Calculated properties

Q: What does r2SCAN+rVV10 give for monoclinic CsTa3Te3 (space group P21/m, No. 11)?
A: The M_tot per f.u. is 0.00 Bohr magnetons.

Q: What does r2SCAN meta-GGA give for cubic HfFeSb (space group F-43m, No. 216)?
A: The M_tot per f.u. is 1.00 Bohr magnetons.

Q: What does r2SCAN meta-GGA give for YCu2O2Cl (space group Cmmm)?
A: The M_tot per f.u. is 0.00 Bohr magnetons.

Task: estimate the r2SCAN+rVV10 result for rhombohedral germanium(IV) sulfide (GeS2) (space group R-3m, No. 166).
Answer: M_tot per f.u. 0.00 Bohr magnetons

Q: What does HSE06 hybrid DFT give for BeBrF (space group P212121)?
A: The M_tot per f.u. is 0.00 Bohr magnetons.

Q: What does r2SCAN+U+rVV10 give for alpha-copper(II) orthovanadate?
A: The M_tot per f.u. is 0.00 Bohr magnetons.

Task: estimate the r2SCAN+rVV10 result for Cs2Ca3Br8 (space group C2/m).
Answer: M_tot per f.u. 0.00 Bohr magnetons

Task: estimate the DFT (PBEsol) result for tetragonal CoPt3 (space group I4/mmm, No. 139).
Answer: M_tot per f.u. 2.68 Bohr magnetons

Task: estimate the r2SCAN+rVV10 result for Na6H2TeS (space group Fm-3m).
Answer: M_tot per f.u. 0.00 Bohr magnetons

Task: estimate the r2SCAN meta-GGA result for orthorhombic Yb3Pd4Ge4 (space group Immm, No. 71).
Answer: M_tot per f.u. 0.61 Bohr magnetons

Q: What does r2SCAN meta-GGA give for Heusler Co2FeGa?
A: The M_tot per f.u. is 5.2 Bohr magnetons.

Q: What does r2SCAN meta-GGA give for hexagonal BaAgGe (space group P63/mmc, No. 194)?
A: The M_tot per f.u. is 0.00 Bohr magnetons.

Q: What does r2SCAN meta-GGA give for ScTaO4 (space group I-4m2)?
A: The M_tot per f.u. is 0.00 Bohr magnetons.

Task: estimate the PBE+U result for monoclinic K3LiVO4 (space group C2/c, No. 15) (remark: another spin order may be lower).
Answer: M_tot per f.u. 1.00 Bohr magnetons

Task: estimate the r2SCAN+rVV10 result for cubic CdBi3 (space group Pm-3m, No. 221).
Answer: M_tot per f.u. 0.00 Bohr magnetons

Task: estimate the HSE06+D3 result for orthorhombic Cd3IBr5 (space group Pmn21, No. 31).
Answer: M_tot per f.u. 0.00 Bohr magnetons

Q: What does r2SCAN meta-GGA give for cubic TiFe22B6 (space group Fm-3m, No. 225)?
A: The M_tot per f.u. is 52.26 Bohr magnetons.

Q: What does DFT (PBE) give for tetragonal CuWPN4 (space group I-4, No. 82)?
A: The M_tot per f.u. is 0.00 Bohr magnetons.

Q: What does r2SCAN meta-GGA give for orthorhombic BeSi2O5 (space group Pnma, No. 62)?
A: The M_tot per f.u. is 0.00 Bohr magnetons.

Q: What does r2SCAN meta-GGA give for NaLuS2 (space group I41/amd)?
A: The M_tot per f.u. is 0.00 Bohr magnetons.

Q: What does r2SCAN+U give for orthorhombic NaCu3O2 (space group Ibam, No. 72)?
A: The M_tot per f.u. is 0.00 Bohr magnetons.

Task: estimate the r2SCAN meta-GGA result for trigonal Ba3BiSc2O9 (space group P-3m1, No. 164).
Answer: M_tot per f.u. 1.00 Bohr magnetons

Q: What does r2SCAN meta-GGA give for cubic BaSrCaFeO6 (space group F-43m, No. 216)?
A: The M_tot per f.u. is 4.0 Bohr magnetons.

Q: What does SCAN give for trigonal Mn2Sb2O5 (space group P-3m1, No. 164) (remark: another spin order may be lower)?
A: The M_tot per f.u. is 10.00 Bohr magnetons.

Task: estimate the r2SCAN meta-GGA result for tetragonal CeFe4Al8 (space group I4/mmm, No. 139).
Answer: M_tot per f.u. 0.29 Bohr magnetons

Q: What does DFT-LDA give for hexagonal Re2MoS4Se2 (space group P-6m2, No. 187)?
A: The M_tot per f.u. is 0.00 Bohr magnetons.

Task: estimate the r2SCAN meta-GGA result for Tl2MnO2F (space group C2/m).
Answer: M_tot per f.u. 0.00 Bohr magnetons

Task: estimate the DFT (PBE) result for chalcopyrite-type CuPN2.
Answer: M_tot per f.u. 0.00 Bohr magnetons

Task: estimate the r2SCAN+U result for α-zinc orthovanadate.
Answer: M_tot per f.u. 0.00 Bohr magnetons

Q: What does r2SCAN meta-GGA give for tetragonal CsSrNp2O7 (space group P4/mmm, No. 123)?
A: The M_tot per f.u. is 1.00 Bohr magnetons.

Task: estimate the DFT (PBEsol) result for orthorhombic AgCoNi2 (space group Imm2, No. 44) (remark: another spin order may be lower).
Answer: M_tot per f.u. 2.86 Bohr magnetons

Q: What does r2SCAN+rVV10 give for AgOF (space group Immm)?
A: The M_tot per f.u. is 0.00 Bohr magnetons.